First-principles data

(101) Ca2MgRh4Ge3 surface (space group P-4m2, #115), top layer a half layer of Ca, then RhGe | r²SCAN | vacuum work function: 3.4 eV
ScNb2B6 (space group P6/mmm), (11-26) surface | r²SCAN | vacuum work function: 4.0 eV